DFT results

At the derived from AMSET without the carriers' screening of phonons (r²SCAN's bands fitted to HSE06's, with spin-orbit coupling), and from the phonons' Boltzmann equation (r²SCAN+rVV10) level, indium(II) telluride (space group P6₃/mmc) shows a peak n-type ZT at 600 K with the lattice thermal conductivity scaled from 300 K of 0.456.